DFT results

We ran r2SCAN+rVV10 shifted to the HSE06 gap on LiAgSnCl$_4$ [No. 74] and found that its refractive index at long wavelengths is 1.98, its electronic permittivity is 3.91, its refractive index at 589 nm is 2.04, its birefringence at long wavelengths is 0.011, its birefringence at 589 nm is 0.014 and its Abbe number is 20.
When RbHoSnI$_6$ [No. 149] is calculated with HSE (remark: 4f levels left out), the calculated band gap is 3.5 eV.
We ran HSE on Cs$_3$KAu$_2$Bi$_2$ [No. 6] and found that its calculated band gap is 1.2 eV.
When LaCuSnS$_3$ [No. 63] is calculated with r²SCAN, the hole mass (along b) is 0.78 m_e, the hole mass (along a) is 0.95 m_e and the hole mass (along c) is 3.1 m_e.
We ran r²SCAN on the (110) facet of NbBe$_2$ [No. 227] (outermost layer half a layer of Be, subsurface NbBe) and found that its outer atoms move out from slab middle (Be) is -0.27 Å.
We ran r²SCAN on Mn6AlSi [P4/mmm] and found that its formation energy is -0.2 eV per atom.
When Cu6Zn2Si [C2/m] is calculated with r²SCAN, the volume is 12 Å³ per atom.
When CoPd3 [P-6m2] is calculated with r²SCAN, the bulk modulus is 181 GPa.